Calculated properties

formula & symmetry & method & remark & result \\
\hline
Cs$_2$MoBr$_5$I & I4mm, tetragonal & GGA-PBEsol & - & unit cell volume 622.4 Å³; number of formula units Z 2 \\
Ta2TeS3 & Imm2 & r²SCAN & - & unit cell volume (24 atoms) 551.5 Å³; volume per atom 22.98 Å³ \\
In$_2$GaAs$_2$Sb & I-4m2, tetragonal & GGA-PBEsol & - & unit cell volume 339.2 Å³; number of atoms in the cell 12 \\
Ga$_{22}$O$_5$Se$_{23}$ & Cm, monoclinic & r²SCAN & - & unit cell volume 2422 Å³; number of formula units Z 2 \\
germanium monotelluride & F-43m, cubic & rev-vdW-DF2 & - & unit cell volume (8 atoms) 302.1 Å³ \\
Au2Cu3NiSn2 & Amm2 & HSE & - & unit cell volume 251.9 Å³; number of atoms in the cell 16; volume per atom 15.74 Å³ \\
HfSnS$_4$ & P2$_1$/m, monoclinic & r²SCAN+D3(BJ) & - & unit cell volume 272.5 Å³; number of formula units Z 2 \\
CsLuCdTe$_2$Se & Cmcm, orthorhombic & r²SCAN+rVV10 & - & unit cell volume 808.8 Å³; number of formula units Z 4; volume per atom 33.70 Å³ \\
lithium tungsten oxide & R-3, rhombohedral & r²SCAN & - & unit cell volume (hexagonal axes, Z = 18) 1700 Å³ \\
NaLiO & I4/mmm, tetragonal & r²SCANh & - & unit cell volume 356.4 Å³; number of formula units Z 8 \\
Cu$_2$NbO$_3$ & P6/mmm, hexagonal & r²SCAN & - & unit cell volume 159.8 Å³; number of formula units Z 2 \\
Sc$_2$GeSiO$_2$ & P-4m2, tetragonal & r²SCAN & - & unit cell volume 91.74 Å³; number of atoms in the cell 6; volume per atom 15.29 Å³ \\
YAuRu$_2$O$_6$ & Cm, monoclinic & r²SCAN & - & unit cell volume 2088 Å³; number of formula units Z 16 \\
Ti$_2$N$_2$O & Cmc2$_1$, orthorhombic & GGA-PBE & - & unit cell volume (20 atoms) 334.6 Å³ \\
In$_2$GaP$_2$Sb & P3m1, trigonal & MS-B86bl & - & unit cell volume 163.2 Å³; number of formula units Z 1 \\
Y$_4$RuCo & I422, tetragonal & r²SCAN+rVV10 & - & unit cell volume 283.5 Å³; number of formula units Z 2 \\
TaPt & Pmma, orthorhombic & r²SCAN & - & unit cell volume 64.74 Å³; number of formula units Z 2; volume per atom 16.18 Å³ \\
BaSrCd4N4 & C2/m & PET-OMAD-S (machine-learned potential) & - & unit cell volume 337.3 Å³; number of atoms in the cell 20 \\
Li$_2$MnGaN$_4$ & I-4, tetragonal & r²SCANh & - & unit cell volume (Z = 2) 173.6 Å³ \\
MgCdFe4O8 & F-43m & r²SCAN+U & - & unit cell volume 637.8 Å³; number of atoms in the cell 56; volume per atom 11.39 Å³ \\
Au$_3$Cu$_7$ & C2/m, monoclinic & GGA-PBEsol & - & unit cell volume 262.8 Å³; number of formula units Z 2; volume per atom 13.14 Å³ \\
IrNiSi$_4$ & R-3m, rhombohedral & MACE-MPA-0 (machine-learned potential) & - & unit cell volume (hexagonal axes) 525.7 Å³; number of atoms in the cell 36; volume per atom 14.60 Å³ \\
LuHBrI & P3m1, trigonal & SevenNet-0+D3(BJ) (machine-learned potential) & - & unit cell volume 362.2 Å³; number of atoms in the cell 16; volume per atom 22.64 Å³ \\
Li2PdF3Br & Amm2 & OFR2 & - & unit cell volume 195.8 Å³; number of atoms in the cell 14 \\
Mg$_2$MnTiO$_5$ & Ima2, orthorhombic & r²SCAN+U & - & unit cell volume 410.4 Å³; number of formula units Z 4 \\
Ta$_2$CCl$_2$ & R-3m, rhombohedral & r²SCAN+rVV10 & - & unit cell volume (hexagonal axes, Z = 3) 253.5 Å³; volume per atom 16.90 Å³ \\
InGa$_2$N$_3$ & Cm, monoclinic & GGA-PBE & - & unit cell volume (24 atoms) 315.0 Å³; volume per atom 13.12 Å³ \\
ZnMnTe$_2$ & R3m, rhombohedral & GGA-PBEsol & not the ground state & unit cell volume (hexagonal axes) 356.3 Å³; number of atoms in the cell 12 \\
LaCo$_2$Ge$_2$ & I4/mmm, tetragonal & DFT-LDA & - & unit cell volume (Z = 2) 161.8 Å³ \\
delta-Al$_3$Pd$_2$ & - & SevenNet-l3i5 (machine-learned potential) & - & unit cell volume (5 atoms) 81.32 Å³; volume per atom 16.26 Å³ \\
Bi$_2$GeO$_5$ & Cmc2$_1$, orthorhombic & r²SCAN & - & unit cell volume 469.0 Å³; number of formula units Z 4 \\
corundum-type In2O3 & R-3c & r²SCAN & - & unit cell volume (hexagonal axes, 30 atoms) 384.8 Å³; volume per atom 12.83 Å³ \\